{"formula": "W₃Bi on an Al₂O₃ substrate", "xc": "r2SCAN with HSE06 band edges", "remark": "a learned potential made the glass; doubtful", "Schottky barrier height for holes [eV]": 4.229}
{"formula": "BaTiTeO6", "sg": "P312", "xc": "r²SCAN", "remark": "signs depend on the cell's orientation", "ionic contribution to the clamped EO tensor element r22 [pm/V]": -3.21, "ionic contribution to the clamped EO tensor element r41 [pm/V]": 0.81}
{"formula": "tetragonal Mg₂CdZnO₄", "sg": "I4̄2m", "case": "holes in the valence band", "xc": "HSE06 + spin-orbit coupling", "Seebeck coefficient α for a doping density of 1e+18/cm³ at 600 K [uV/K]": 781, "Seebeck coefficient α for a doping density of 1e+19/cm³ at 600 K [uV/K]": 582, "Seebeck coefficient α for a doping density of 1e+20/cm³ at 600 K [uV/K]": 386, "Seebeck coefficient α for a doping density of 1e+21/cm³ at 600 K [uV/K]": 203}
{"formula": "hexagonal Ba₂Mg₆Zn₃", "sg": "P6̄2m", "xc": "r²SCAN", "average net Bader charge per Ba atom [e]": 1.15, "average net Bader charge per Mg atom [e]": 0.71, "average net Bader charge per Zn atom [e]": -2.18}